VW [Cmmm] by r²SCAN → elastic constant (C44) 109 GPa, elastic constant (C55) 80.7 GPa, elastic constant (C66) 50.2 GPa
Cu₂InAlSe₃S [P1] by HSE06 + SOC → undoped Seebeck coefficient (900 K) -592 μV/K
BaCa₂P₂ [P-3m1], electrons by HSE06 + SOC → Seebeck coefficient at 600 K (doping 1e+18 per cm³) -618 μV/K, Seebeck coefficient at 600 K (doping 1e+19 per cm³) -420 μV/K, Seebeck coefficient at 600 K (doping 1e+20 per cm³) -228 μV/K, Seebeck coefficient at 600 K (doping 1e+21 per cm³) -78 μV/K
K2CdO2 [Pbcn] by r²SCAN → nearest neighbours (Cd–O) 2.19 Å, nearest neighbours (K–O) 2.65 Å
Gd3BiO7 [Cmcm] by r²SCAN → elastic constant (C44) 81.8 GPa, elastic constant (C55) 82.7 GPa, elastic constant (C66) 73.8 GPa
Mg₂Ga₄Ge [I4/mmm] by r²SCAN → elastic constant (C11) 81.9 GPa, elastic constant (C12) 77.1 GPa, elastic constant (C13) 26.1 GPa, elastic constant (C33) 132 GPa, elastic constant (C44) 35.1 GPa, elastic constant (C66) 27.3 GPa
La₃Au₂As₄ [C2/m] by r2SCAN+rVV10 → states at Fermi level with spin-orbit coupling 0.30 per eV per atom
PbS [I4/mmm] by r²SCAN (remark: doubtful) → onset of strong absorption (10 per μm) 1.851 eV, extinction coefficient at 589 nm 0.880
TaNb₅Ir₂ [I4/mmm] by PET-OMat-S (machine-learned potential) → energy of formation -0.26 eV per atom
trigonal cesium antimony chloride [P321] by vdW-DF2 → energy of formation -1.68 eV per atom
BaNiZn₂Ga [P4/mmm] by r²SCAN → site moments (Ba) 0.08 μB, site moments (Ni) 0.12 μB
Li₂In₂SiSe₆ [Cc], antisite Li on the In sublattice, site 4a at 0.34 0.07 0.01, in the growth that favours it most by r2SCAN+rVV10 with HSE06 band edges (remark: further charges may be stable) → formation energy with Fermi level at valence band top (charge 0) 1.97 eV, formation energy with Fermi level at valence band top (charge -1) 2.50 eV, formation energy with Fermi level at valence band top (charge -2) 3.64 eV
coccinite (mercuric iodide) by r2SCAN and r2SCAN+rVV10 → electronic permittivity 5.49, refractive index 2.34, birefringence 0.098, reflectance below the gap 0.161, electronic polarisability 17.3 Å³ per formula unit, highest polar longitudinal frequency 133 cm-1 [observed: refractive index 2.5 (at 589 nm), size of the birefringence 0.293 (tetragonal, at 589 nm)]
CaYb₂O₄ [Pnma] by r²SCAN → bulk over shear modulus 1.68, longitudinal sound speed 5.15 km/s, transverse sound speed 2.97 km/s, mean sound speed 3.29 km/s, Debye temperature 415 K, minimum lattice thermal conductivity 1.1 W/(m K)
Y2NiGa8 [P4/mmm] by r²SCAN → resistivity times mean free path along worst axis 24.3 ×10⁻¹⁶ Ω m²
ZnPtS₂ [P4₂/mmc], carriers: both by PBEsol, with HSE06's band energies → acoustic phonons' share of the electrons' resistance, to the nearest 5% 0.00 %, electrons' density-of-states mass on HSE06's bands 0.90 mₑ
beta-Ge3N4 [P63/m], N on Ge's site by HSE06 → transition level above valence band (+1/0) 0.87 eV, transition level below conduction band (+1/0) 2.83 eV, transition level above valence band (0/-1) 1.95 eV, transition level below conduction band (0/-1) 1.75 eV, transition level above valence band (-1/-2) 2.79 eV, transition level below conduction band (-1/-2) 0.91 eV
orthorhombic barium iodide by r2SCAN+rVV10 shifted to the HSE06 gap → onset of direct absorption at 1 per μm 4.82 eV, calculated onset above band gap 0.63 eV, onset of direct absorption at 10 per μm 5.16 eV, direct absorption at 589 nm 0.00 per μm, efficiency of an ideal solar cell 0.5 μm thick by direct absorption 0.0 %
Hf4CoAg [P4/mmm], (110) surface, 8.9 Å film by PBEsol → density of states within about 0.2 eV of the Fermi level 0.867 states/eV per atom, largest spin moment on one atom 0.000 μB
Cs2Cr(NO3)5 [P3221] by r2SCAN+U → shear modulus 5.4 GPa, Young's modulus 14.2 GPa, Poisson ratio 0.32, density 2.90 g/cm³, hydrostatic bulk modulus 11.4 GPa, universal anisotropy index 1.5
Ti10Sb7 [P-31m] by r²SCAN → permittivity at 633 nm (ε1) -0.10, permittivity at 633 nm (ε2) 16
CuBO2 [I-42d], N on O's site by r2SCAN with HSE06 band edges → relaxation energy (hole capture at charge -1) 0.36 eV
Ba₂AuBi₃ [Pmm2] by r2SCAN+rVV10 → volume 36.2 Å³ per atom
C₁₃H₁₅Cl₂NO [P2₁] by r2SCAN+rVV10 → distance to the next valence band 0.00 eV
SrMg2Cu2 [I4/mmm] by r²SCAN → states at the Fermi level 0.52 per eV per atom
YIr4Ga6 [P-6m2] by r²SCAN → energy of formation -0.61 eV per atom
MgSc₂Ti [P4/mmm] by PBEsol → lowest optical phonon at the zone centre (negative if imaginary) 148.1 cm⁻¹
Na₂LuMoO₄(PO₄) [Ibca] by r2SCAN + SOC → valence spin splitting 0.00 meV, valence spin splitting coefficient α 0.00 eV Å, conduction spin splitting 0.00 meV, conduction spin splitting coefficient α 0.00 eV Å
La₃Pt₂Ge₃ [Cmcm] by r²SCAN → mean Bader charge (La) 1.58 e, mean Bader charge (Pt) -1.33 e, mean Bader charge (Ge) -0.69 e
tetragonal WSi₂ (110)/rhombohedral KDyS₂ (10-14) interface by r2SCAN+rVV10 → shortest distance across 2.63 Å, interface dipole 1.03 eV
Sc₆SeO₁₂ [R-3] by r²SCAN → elastic constant (C15) 16.4 GPa
Pt₂ZrAl [P6₃/mmc] by r²SCAN → interband ε2 (0.5 eV) 26, interband ε2 (0.75 eV) 13, interband ε2 (1 eV) 7.7, interband ε2 (1.25 eV) 15, interband ε2 (1.5 eV) 14, interband ε2 (2 eV) 11